* Mg0.257Cd0.743Se (F-43m), random substitutional alloy: r²SCAN+rVV10 energy of formation -0.91 eV per atom
* cubic lutetium tungsten fluoride (LuWF6) (Fm-3m): DFT-PBEsol energy of formation -2.76 eV per atom
* tetragonal gold copper gallium arsenide (Au4CuGaAs) (P4/mmm): optB88-vdW (remark: doubtful: it includes the strain energy of another functional's geometry) energy of formation 0.04 eV per atom
* tetragonal gallium(III) selenide (Ga2Se3) (I4_1md): DFT-PBEsol energy of formation -0.55 eV per atom [lab value: Ga2Se3 (cubic, F-43m): formation enthalpy -408.8 kJ/mol (298 K)]
* triclinic GeSb2Se7 (P1): r²SCAN+rVV10 energy of formation -0.20 eV per atom
* K4TlNp3Se8 (R-3m): r²SCAN+rVV10 energy of formation -1.55 eV per atom
* monoclinic strontium gallium tantalum oxide (SrGaTaO5) (C2/c): r²SCANh energy of formation -2.96 eV per atom
* monoclinic silver vanadium bromide (AgV2Br8) (C2/m): r²SCAN+U+rVV10 energy of formation -0.74 eV per atom
* Nb3Te (Pm-3n): mBEEF energy of formation -0.28 eV per atom
* monoclinic Al3In2As2Sb3 (Cm): r²SCAN+D3(BJ) (remark: doubtful: it includes the strain energy of another functional's geometry) energy of formation -0.31 eV per atom
* SrZrSeO6 (P312): DFT-HSE06 energy of formation -2.19 eV per atom
* tetragonal intermetallic MnCoAl (P4/nmm): DFT-r2SCAN energy of formation -0.15 eV per atom